compound & symmetry & system & method & remark & result \\
\hline
Ag6N2O6SeS & R3, No. 146 & - & PBEsol & doubtful & average high-frequency dielectric constant 5.652; directionally averaged long-wavelength refractive index 2.377 \\
CaNiPtO4 & Imma, No. 74 & - & r2SCAN+U and HSE06 & - & strongest infrared line wavenumber 506 1/cm; IR intensity of the most intense mode 872 km/mol; total integrated IR intensity 3536 km/mol; maximum polar-mode LO frequency ωLO 688 1/cm \\
Sr2FeNbO6 & P21/c & at 300 K & r2SCAN+U & - & lattice contribution to the thermal conductivity along a within one grain of size 100 nm 2.8 W/m·K; κL ∥ b (within one 100 nm grain) 3.0 W/m·K; grain-interior phonon thermal conductivity parallel to c at 100 nm grain size 2.7 W/m·K \\
AgBiZrS4 & Imma, No. 74 & - & r2SCAN & - & vibrational contribution to the free energy at 50 K 31 meV atom⁻¹; vibrational contribution to the free energy at 100 K 26 meV atom⁻¹; vibrational contribution to the free energy at 200 K 5 meV atom⁻¹; vibrational contribution to the free energy at 298 K -27 meV atom⁻¹; vibrational contribution to the free energy at 600 K -167 meV atom⁻¹; vibrational contribution to the free energy at 1000 K -412 meV atom⁻¹ \\
Li3Sc2(PO4)3 & P2_1/c, No. 14 & - & r2SCAN & - & electron density-of-states effective mass 16 m₀; effective conduction band density of states (300 K) 1.7e+21 cm^-3; ΔE to next CB 0.00 eV; effective mass of holes 4.7 m₀; density-of-states mass md* for holes 3.8 m₀; valence band effective density of states Nv at 300 K 1.9e+20 cm^-3 \\
Ti2N (111) [P4_2/mnm]/GaP (110) [F-43m] & - & - & r2SCAN+rVV10 & this method failed a lab check: work of separation & work of separation 2.70 J/m2 \\
MgCdTe2 & R3m & - & r2SCAN & - & formation enthalpy -0.81 eV atom⁻¹ \\
K3NpSn2Se6 & C2/m, No. 12 & - & r2SCAN+rVV10 & - & PDOS(EF) of neptunium 6d orbitals per eV per atom of Np 0.15; PDOS(EF) of neptunium 5f orbitals per eV per atom of Np 0.53; PDOS(EF) of tin 5s orbitals per eV per atom of Sn 0.47; PDOS(EF) of tin 5p orbitals per eV per atom of Sn 0.019; PDOS(EF) of selenium 4p orbitals per eV per atom of Se 0.33 \\
Sc3ZrGe2C2 & P3m1, No. 156 & - & r2SCAN & - & R(450 nm) 48 %; R(550 nm) 56 %; R(633 nm) 55 %; R(650 nm) 55 % \\
SrAg2Zn2 & P4/nmm, No. 129 & - & r2SCAN & - & atomic volume 21.7 Å³ per atom \\
Mg3Ir2CuIn3 & P-62m, No. 189 & - & r2SCAN & - & atomic volume 17.7 Å³ per atom \\
bismuthyl nitrate & Aem2, No. 39 & - & r2SCAN and r2SCAN+rVV10 & - & maximum Pockels coefficient r_max 15.5 pm/V; max. electro-optic FOM (n³r) 131 pm/V; largest n³r divided by the dielectric constant along the field 6.28 pm/V \\